cubic CoSi(100) on a tetragonal CaHBr(001) substrate by r²SCAN+rVV10 (remark: this method failed a lab check: work of separation) -> work of separation per unit area 0.333 J m⁻²
Sb3Cl14Br (space group I4/m), on the lattice of P3Cl14Br by r²SCAN (remark: doubtful) -> harmonic mean of the directional hole effective masses 6.710 m_0